DFT results

[r2SCAN] HfNbSi (Pnma, No. 62): Hf 5d partial density of states at the Fermi level per eV per Hf atom = 0.58, Nb 4d partial density of states at the Fermi level per eV per Nb atom = 0.69, Si 3p partial density of states at the Fermi level per eV per Si atom = 0.16
[r2SCAN] U₃Co₄Ge₇ (I4/mmm, No. 139): Ge 4s electron count per atom (filled states) = 1.3, barycentre of the filled part of the Ge 4s band referenced to the Fermi energy = -8.75 eV, Ge 4p electron count per atom (filled states) = 2.6, barycentre of the filled part of the Ge 4p band referenced to the Fermi energy = -3.26 eV
[HSE06] ordered Mg₀.₅Cd₀.₅At₂ (I4̄, No. 82), 1/1 superlattice: conduction-band effective mass = 0.26 m_e
[r2SCAN] VNi₅Rh₆ (Immm, No. 71): average Bader charge of V = 1.27 e, average Bader charge of Ni = 0.14 e, average Bader charge of Rh = -0.33 e
[HSE06 with spin–orbit coupling] LuGaO₃ (P6₃/mmc, No. 194), electrons: Seebeck coefficient S at T = 600 K and doping concentration 1e+18 cm⁻³ = -445 μV K⁻¹, Seebeck coefficient S at T = 600 K and doping concentration 1e+19 cm⁻³ = -252 μV K⁻¹, Seebeck coefficient S at T = 600 K and doping concentration 1e+20 cm⁻³ = -96 μV K⁻¹
[r2SCAN] Ti5RhPd4 (P4/mmm): density of electronic states at εF = 0.88 per eV per atom
[HSE06] AgInGa₄S₄Se₄ (P4̄2m, No. 111): lowest zone-centre optic mode frequency (negative when imaginary) = 41.00 cm-1
[r2SCAN] zinc-blende GeSi (F-43m), Si 2p core level, reference: silicon, in space group 227: binding energy with respect to the top of the valence band = 99.21 eV, core-level shift = 0.42 eV, core-level shift excluding final-state screening = 0.58 eV, final-state part of the XPS binding energy shift = -0.15 eV